Computed values

When the Al self-interstitial (Al_{i}) in Al2 As3 Ga1 (space group No. 9) is calculated with r²SCAN with HSE06 band edges (remark: further charges may be stable), the (0/+) thermodynamic transition level above the valence band edge is 2.04 eV and the (0/+) thermodynamic transition level below the conduction band edge is 0.04 eV.

When a K interstitial (K_{i}) in amorphous aluminum-oxygen (40 at.% Al and 60 at.% O) (mean over sites) is calculated with r2SCAN meta-GGA (remark: the same calculation in HSE06 failed its lab check; a learned potential made the glass), the (0/+) thermodynamic transition level above the valence band edge is 4.36 eV.

When the Ge self-interstitial (Ge_{i}) in cristobalite-like GeSe2 (space group No. 122) is calculated with r²SCAN+rVV10 with HSE06 band edges, the (0/2+) thermodynamic transition level above the valence band edge is 1.15 eV, the (0/2+) thermodynamic transition level below the conduction band edge is 1.22 eV, the (-/0) thermodynamic transition level above the valence band edge is 1.80 eV, the (-/0) thermodynamic transition level below the conduction band edge is 0.57 eV, the (2-/-) thermodynamic transition level above the valence band edge is 1.81 eV and the (2-/-) thermodynamic transition level below the conduction band edge is 0.56 eV.

When F on O's site in amorphous Nb2O5 (mean over sites) is calculated with r2SCAN meta-GGA (remark: the same calculation in HSE06 failed its lab check; a learned potential made the glass), the (0/+) thermodynamic transition level above the valence band edge is 3.10 eV, the (-/0) thermodynamic transition level above the valence band edge is 3.15 eV and the (-/+) thermodynamic transition level above the valence band edge is 3.14 eV.